Computed values

Calculations on ordered GaTe0.5Se0.5 [Ima2, #46] ((001)-plane biaxial strain: +3%) with DFT-PBEsol yield a strain energy of 8.441 meV/atom and an average in-plane stress (tensile positive) of 1.795 GPa. With r2SCAN+D3(BJ), we obtain for octafluoronaphthalene (C10F8) (+2.4% [010] uniaxial strain) a strain energy of 0.164 meV/atom and a uniaxial stress (tension positive) of 0.197 GPa. Calculations on InSb-I ((001)-plane biaxial strain: +1%) with DFT-r2SCAN yield a strain energy of 1.173 meV/atom and an average in-plane stress (tensile positive) of 0.565 GPa. With DFT-r2SCAN, we obtain for Al3N2As [I-4m2, #119] ((001)-plane biaxial strain: +0.75%) a strain energy of 0.729 meV/atom and an average in-plane stress (tensile positive) of 1.237 GPa. With rVV10, we obtain for C8H10 [Pbca, #61] ((100)-plane biaxial strain: -4.5%) a strain energy of 1.542 meV/atom and an average in-plane stress (tensile positive) of -0.639 GPa. Calculations on ordered Ga0.875Al0.125Te0.375Se0.625 [P3m1, #156] ((0001)-plane biaxial strain: +1.5%) with MACE-MPA-0+D3(BJ) (machine-learned potential) yield a strain energy of 3.053 meV/atom and an average in-plane stress (tensile positive) of 1.217 GPa. With DFT-PBEsol, we obtain for CaAl2C2 [P-3m1, #164] ((0001)-plane biaxial strain: -2.4%) a strain energy of 17.59 meV/atom and an average in-plane stress (tensile positive) of -9.425 GPa. Calculations on 3R-MoS2 (-2% [1-100] uniaxial strain) with rVV10 yield a strain energy of 4.682 meV/atom and a uniaxial stress (tension positive) of -3.952 GPa. Calculations on 1T-HfSe2 (applied [1-100]–[0001] shear of +1.5%) with rVV10 yield a strain energy of 0.195 meV/atom and a stress in shear of 0.158 GPa. Calculations on InAl3Ga3P4Sb3 [Cm, #8] ((001)-plane biaxial strain: -1.5%) with SevenNet-0+D3(BJ) (machine-learned potential) yield a strain energy of 2.914 meV/atom and an average in-plane stress (tensile positive) of -1.301 GPa. Calculations on L12 FePd3 [Pm-3m] (+1.5% biaxial strain in the (110) plane) with SevenNet-l3i5 (machine-learned potential) yield a strain energy of 6.220 meV/atom and an average in-plane stress (tensile positive) of 4.488 GPa. With MACE-MPA-0 (machine-learned potential), we obtain for RuPd5 [C2/m, #12] (+0.8% [100] uniaxial strain) a strain energy of 0.513 meV/atom and a uniaxial stress (tension positive) of 1.361 GPa. Calculations on Mo2IrCo5 [Amm2, #38] (applied [010]–[100] shear of +0.75%) with PET-OMat-S (machine-learned potential) yield a strain energy of 0.221 meV/atom and a stress in shear of 0.789 GPa. With PET-OMat-S (machine-learned potential), we obtain for cubic VFeSb (+1.5% [001] uniaxial strain) a strain energy of 2.572 meV/atom and a uniaxial stress (tension positive) of 3.401 GPa. With SevenNet-l3i5 (machine-learned potential), we obtain for AuAsO2 [P2_1/m, #11] ((001)-plane biaxial strain: -0.8%) (remark: doubtful: it relaxed to a cell whose proportions differ from the given one's by over 8%) a strain energy of 0.394 meV/atom and an average in-plane stress (tensile positive) of -0.470 GPa. With MACE-MPA-0 (machine-learned potential), we obtain for TiMnO3-II ((0001)-plane biaxial strain: -0.8%) a strain energy of 1.512 meV/atom and an average in-plane stress (tensile positive) of -2.661 GPa. With MACE-MPA-0 (machine-learned potential), we obtain for MoFe2B4 [Immm, #71] ((001)-plane biaxial strain: -1%) a strain energy of 3.106 meV/atom and an average in-plane stress (tensile positive) of -6.226 GPa. With DFT-r2SCAN, we obtain for chalcopyrite CdSnAs2 (under uniaxial strain of +2% in the [100] direction, other dimensions fixed) a strain energy of 2.472 meV/atom and a uniaxial stress (tension positive) of 1.523 GPa. With optB88-vdW, we obtain for half-Heusler YNiBi ((001)-plane biaxial strain: +2%) a strain energy of 10.53 meV/atom and an average in-plane stress (tensile positive) of 3.580 GPa. With MACE-MPA-0+D3(BJ) (machine-learned potential), we obtain for PbTiF6 [Fm-3m, #225] (-3% [001] uniaxial strain) a strain energy of 8.510 meV/atom and a uniaxial stress (tension positive) of -4.696 GPa. With PET-OMat-S (machine-learned potential), we obtain for Rb2K2BeAsP [R3m] (-2% uniaxial strain along [11-20]) a strain energy of 1.063 meV/atom and a uniaxial stress (tension positive) of -0.461 GPa. Calculations on ordered In0.5Al0.5P0.75As0.25 [R3m, #160] (under uniaxial strain of +2% in the [0001] direction, other dimensions fixed) with GFN1-xTB (tight binding) yield a strain energy of 3.164 meV/atom and a uniaxial stress (tension positive) of 2.153 GPa. With SevenNet-0 (machine-learned potential), we obtain for Cu2ZnSiSe4 [Pmn2_1, #31] ((010)-plane biaxial strain: +2%) a strain energy of 4.658 meV/atom and an average in-plane stress (tensile positive) of 1.723 GPa. With mBEEF, we obtain for MgSc2Pd3 [P4/mmm, #123] (under uniaxial strain of +3.6% in the [110] direction, other dimensions fixed) a strain energy of 11.63 meV/atom and a uniaxial stress (tension positive) of 6.106 GPa.